Simulation summary

Compound	Symmetry	Theory	Remark	Result	experiment
ScI3	R-3	r²SCAN+D4	-	crystal density 4.55 g/cm3	density 4.65 g/cm³
BaAu2	P6/mmm	DFT-r2SCAN	-	ρλ figure of merit for basal-plane transport 20.54 10⁻¹⁶ Ω m²; ρλ along the c-axis 38.22 10⁻¹⁶ Ω m²	-
As₂Pd₆Se₁₁	#1	DFT-r2SCAN	-	theoretical smallest valence-to-conduction band separation at the same k-point 1.15 eV	-
Cl₆Na₃V	#193	r²SCAN+rVV10	the magnetic order is undecided	net magnetization 0.0 μB per atom	-